Computed values

Within r2SCAN meta-GGA, SrMoON2 [Pmc21] is found to have a unit-cell volume of 136.6 Å³ and a number of formula units Z of 2. intermetallic Ta3W4 [R3m] was studied in DFT (PBEsol), where its unit-cell volume (hexagonal axes, 21 atoms) equals 344.4 Å³. Within MACE-MPA-0+D3(BJ) (machine-learned potential), the cadmium lead tantalum oxide CdPbTa2O7 [Imma] is found to have a unit cell volume of 597.4 Å³, a number of atoms in the cell of 44 and a volume per atom of 13.58 Å³. intermetallic Ni3In2Bi2 [C2/m] was studied in SevenNet-l3i5 (machine-learned potential), where its volume of the conventional unit cell (Z = 2) equals 276.5 Å³. fcc Ag was studied in PW91, where its unit-cell volume (4 atoms) equals 71.18 Å³. Within r2SCAN+U+rVV10, the tin vanadium bromide Sn2VBr6 [P21/c] is found to have a volume of the unit cell of 538.9 Å³ and a number of formula units Z of 2. In3Li3GeTe4Se4 [P-4] was studied in r2SCAN+rVV10, where its volume of the unit cell equals 445.7 Å³ and its number of formula units Z equals 1. Within DFT-LDA, intermetallic SrCd2Bi2 [P-3m1] is found to have a volume of the conventional unit cell (Z = 1) of 152.1 Å³ and a volume per atom of 30.43 Å³. Within PBE+U, ScSbCo2O6 [R3] is found to have a conventional cell volume (hexagonal axes, 30 atoms) of 342.3 Å³ and a volume per atom of 11.41 Å³. the barium thorium fluoride BaThF6 [Pm-3] was studied in r2SCAN meta-GGA, where its volume of the conventional unit cell (8 atoms) equals 103.0 Å³. Within r2SCAN meta-GGA, the magnesium molybdenum oxide Mg3MoO6 [R3] is found to have a unit cell volume (hexagonal axes) of 313.9 Å³, a number of atoms in the cell of 30 and a volume per atom of 10.46 Å³. Within r2SCAN+rVV10, the potassium manganese antimonide KMnSb [Cmcm] is found to have a conventional cell volume (12 atoms) of 340.3 Å³. Within PET-MAD-S 1.6 (machine-learned potential), intermetallic NiRuCu3 [Imm2] is found to have a cell volume of 117.4 Å³, a number of atoms in the cell of 10 and a volume per atom of 11.74 Å³. Within r2SCAN meta-GGA, h-RuScSi is found to have a volume of the unit cell (9 atoms) of 138.2 Å³. Within DFT (PBEsol), the indium aluminum phosphide InAlP2 [P3m1] is found to have a unit cell volume of 182.6 Å³, a number of formula units Z of 2 and a volume per atom of 22.82 Å³. SrBa5S2Se4 [C2/m] was studied in SevenNet-l3i5 (machine-learned potential), where its conventional cell volume equals 843.6 Å³, its number of atoms in the cell equals 24 and its volume per atom equals 35.15 Å³. Within PBEsol+D3(BJ), AlInPSb [P-4m2] is found to have a cell volume V of 213.0 Å³, a number of atoms in the cell of 8 and a volume per atom of 26.62 Å³. Na2CdTeS [Ima2] was studied in r2SCAN meta-GGA, where its unit cell volume (20 atoms) equals 550.8 Å³. Within DFT (PBEsol), TaTiRh6 [Fm-3m] is found to have a unit cell volume (32 atoms) of 447.3 Å³. Within PET-OMat-S (machine-learned potential), intermetallic Ru3Co4Ag [Cm] is found to have a volume of the conventional unit cell (16 atoms) of 206.4 Å³ and a volume per atom of 12.90 Å³. the strontium cadmium oxide Sr4CdO5 [R-3m] was studied in r2SCAN meta-GGA, where its unit-cell volume (hexagonal axes) equals 486.0 Å³ and its number of atoms in the cell equals 30. the calcium nickel silicide CaNi2Si [R-3m] was studied in r2SCAN meta-GGA, where its conventional cell volume (hexagonal axes) equals 201.8 Å³ and its number of atoms in the cell equals 12. intermetallic MnCdGa4 [I4/mcm] was studied in DFT (PBE), where its cell volume equals 443.0 Å³ and its number of formula units Z equals 4. intermetallic MoNi2 [Cmcm] was studied in r2SCAN meta-GGA, where its unit-cell volume (Z = 4) equals 144.5 Å³ and its volume per atom equals 12.04 Å³.